Calculated properties

* Al1 Nb6 Sn1 (Pm-3, cubic): PBEsol unit cell volume 140.9 Å³, number of atoms in the cell 8
* Cu1 Pd1 S4 (P2/m, monoclinic): r²SCAN+rVV10 unit cell volume 101.2 Å³, number of atoms in the cell 6
* Ge2 O1 Zr1 (Cmmm, orthorhombic): PBEsol unit-cell volume 261.9 Å³, number of formula units Z 4
* Mo1 Si8 Ti3 (C222, orthorhombic): LDA volume of the unit cell (24 atoms) 321.2 Å³
* C14H11N3O2 (P-1, triclinic): r²SCAN+rVV10 unit cell volume 588.0 Å³, number of atoms in the cell 60, volume per atom 9.800 Å³
* Cl3 O6 Sm3 W1 (P6_3/m, hexagonal): PBE0 volume of the conventional unit cell (Z = 2) 387.7 Å³
* L12 Cu3Au: AM05 cell volume (4 atoms) 50.96 Å³, volume per atom 12.74 Å³
* Lu2 Mo1 O6 (C2/c, monoclinic): r2SCAN cell volume 877.0 Å³, number of formula units Z 8
* Au1 Ca2 Li1 P2 (Pnma, orthorhombic): r2SCAN conventional cell volume 481.4 Å³, number of formula units Z 4
* Be1 Cu2 Ge1 S4 (I-42m, tetragonal): HSE06 conventional cell volume (Z = 2) 277.5 Å³, volume per atom 17.34 Å³
* MgTiWO6 (P3): r2SCAN cell volume (9 atoms) 96.30 Å³, volume per atom 10.70 Å³
* Al1 In1 N1 Sb1 (P3m1, trigonal): PET-OMat-S (machine-learned potential) cell volume 88.80 Å³, number of atoms in the cell 4